Calculated properties

CsEr2Ag3Te5 (Cmcm) by HSEsol => cell volume V 1320 Å³, number of formula units Z 4, volume per atom 30.01 Å³